Formula  Theory  Specific interface energy γi [J m-2]
W on InAs(001)  r2SCAN  1.74
MoB deposited on Ge(111)  r2SCAN  1.60
Ti3Ga deposited on ZnTe(001)  r2SCAN  0.42
HfMo2 deposited on diamond(001)  r2SCAN  3.51
HfN on InAlP2(001)  r2SCAN  0.91
YNi deposited on AlGaN2(0001)  r2SCAN  0.42
IrSn2 deposited on InAs(110)  r2SCAN  0.70
RhGe on Ge(001)  r2SCAN  1.06